Calculated properties

Rb₃Li₂F₆ (Fmmm, #69) by r2SCAN => magnetic transition temperature (MFA) 255 K, Weiss temperature θW 255 K, bandwidth of spin-wave excitations 1040 meV
Mn₂TiO₆ (C2/m, #12) by r2SCAN+U+rVV10 => magnetic transition temperature (MFA) 146 K, Weiss temperature θW 130 K, bandwidth of spin-wave excitations 38 meV
LaSc5Zn6 (Immm) by r2SCAN => magnetic transition temperature (MFA) 36 K, Weiss temperature θW 36 K
Sc₆AlSn₂ (P-62m, #189) by r2SCAN => magnetic transition temperature (MFA) 781 K, Weiss temperature θW 778 K, bandwidth of spin-wave excitations 783 meV
CaMn(SO4)2 (C2/m) by r2SCAN+U => magnetic transition temperature (MFA) 5.8 K, Weiss temperature θW -5.4 K, bandwidth of spin-wave excitations 0.62 meV, maximum spin wave speed c_max 0.47 km s⁻¹